Simulation summary

Compound  Symmetry  Theory  Result
hexagonal CrH  P63/mmc  B3LYP  unit-cell volume 35.84 Å³; number of atoms in the cell 4; volume per atom 8.960 Å³
PtZr6Sb2  P-62m, No. 189  MS-B86bl  unit-cell volume (Z = 1) 196.9 Å³
Cu2YLaGe2  P-3m1, No. 164  r²SCAN  unit-cell volume (6 atoms) 123.0 Å³
ZnNiLa  P-62m, No. 189  PET-OMat-S (machine-learned potential)  unit-cell volume 179.9 Å³; number of atoms in the cell 9; volume per atom 19.99 Å³